Simulation summary

DFT-PBEsol predicts that ZrSi₂N₄ (P2₁/m, #11) has a unit-cell volume of 173.3 Å³, a number of formula units Z of 2 and a volume per atom of 12.38 Å³.
DFT-PBEsol predicts that Sn₃Mo₂Sb (Fmm2, #42) has a conventional cell volume (24 atoms) of 486.5 Å³ and a volume per atom of 20.27 Å³.
DFT (r2SCAN) predicts that SnV₂Sc₂Ge (I4mm, #107) has a volume of the unit cell (12 atoms) of 232.8 Å³ and a volume per atom of 19.40 Å³.
DFT (r2SCAN) predicts that ZrHf₂SiO₈ (Cmmm, #65) has a unit cell volume of 270.2 Å³ and a number of formula units Z of 2.
DFT-PBEsol gives CuBa₂LiP₂ (P6̄m2, #187) a unit-cell volume (6 atoms) of 140.4 Å³ and a volume per atom of 23.39 Å³.
DFT (r2SCAN) gives Hg₃CdMgS₅ (R3m, #160) a unit cell volume (hexagonal axes) of 756.3 Å³ and a number of formula units Z of 3.
r2SCAN+U predicts that CoB₂O₄ (Cc, #9) has a volume of the conventional unit cell of 234.9 Å³, a number of atoms in the cell of 28 and a volume per atom of 8.390 Å³.
SevenNet-l3i5 (machine-learned potential) gives rock-salt RbCl a conventional cell volume of 299.1 Å³, a number of formula units Z of 4 and a volume per atom of 37.38 Å³.
DFT (LDA) predicts that Ga₂AlIn₃P₆ (P31m, #157) has a cell volume V of 265.6 Å³ and a number of formula units Z of 1.
r2SCAN+D4 predicts that GeAs (R3m) has a unit-cell volume (hexagonal axes, Z = 9) of 436.7 Å³.
DFT (r2SCAN) predicts that Cu₃La₂Si (P6₃/mmc, #194) has a unit cell volume of 221.2 Å³ and a number of formula units Z of 2.
DFT (r2SCAN) predicts that AgSrF4 (I4/mcm) has a cell volume V of 368.9 Å³ and a number of formula units Z of 4.
optB88-vdW gives SnPbO₃ (I4/mcm, #140) a unit cell volume (20 atoms) of 286.0 Å³.
PET-OMat-S (machine-learned potential) gives NiLa₂Ge₃ (Pmm2, #25) a unit cell volume (Z = 1) of 134.8 Å³.
DFT (r2SCAN) gives PrCoGe (P4/nmm) a unit cell volume of 123.2 Å³ and a number of atoms in the cell of 6.
DFT-PBEsol predicts that InTlTe₅ (I4̄, #82) has a cell volume (Z = 2) of 464.8 Å³.
DFT-PBEsol predicts that Pb₃ZnO₄ (Amm2, #38) (remark: doubtful: two programs disagree under PBEsol) has a cell volume (16 atoms) of 307.6 Å³ and a volume per atom of 19.23 Å³.
PET-OMat-S (machine-learned potential) gives CdMnSSe (R3m) (remark: not the ground state) a cell volume (hexagonal axes) of 247.0 Å³ and a number of atoms in the cell of 12.
revPBE predicts that fluorite-type Ga₂Pt (Fm3̄m, #225) has a unit cell volume of 220.7 Å³, a number of formula units Z of 4 and a volume per atom of 18.40 Å³.
RPBE gives PbHfO3 (Pbam) a cell volume V (40 atoms) of 596.0 Å³.
DFT-PBEsol predicts that GaCo₃ (I4/mmm, #139) has a volume of the unit cell of 88.99 Å³ and a number of formula units Z of 2.
DFT (r2SCAN) gives ordered SrTe₀.₅S₀.₅ (P4/mmm, #123) a cell volume of 132.0 Å³ and a number of atoms in the cell of 4.
PET-MAD-S 1.6 (machine-learned potential) predicts that VSiC₂ (P3m1, #156) has a unit-cell volume of 87.05 Å³ and a number of atoms in the cell of 8.
DFT (r2SCAN) predicts that Au₂Cu₁₀La₅Ba₂ (R3̄m, #166) has a unit cell volume (hexagonal axes) of 1389 Å³ and a number of atoms in the cell of 57.